DFT results

At the HSE level, BSe (space group P3̄m1) shows a computed energy band gap of 2.7 eV.
According to HSE, NiCoFeO4 (space group Imma) has a computed energy band gap of 2.5 eV.
At the HSE level, LaAcIn2Se4 (space group P2/m) shows a computed energy band gap of 1.5 eV.
At the HSE level, TaCu₃Po₄ (space group P4̄2m) shows a computed energy band gap of 0.6 eV.
At the r²SCANh level, Sr₁₆SnGe₇O₃₂ (space group P1) shows a computed energy band gap of 5.0 eV.
According to HSE03, a (100) slab of ScRh₂Si₂ (space group I4/mmm) (7.9 Å thin film) has a computed energy band gap of 0.0 eV.
According to TASK, Cu₂HgTiSSe₃ (space group Cm) has a computed energy band gap of 0.4 eV.
At the GGA-PBEsol level, 2H-ScCuO₂ (-2% [0001] uniaxial strain) shows a computed energy band gap of 2.4 eV. When unstrained ScCuO2 (phase not stated) is measured, the optical gap is 3.3 eV.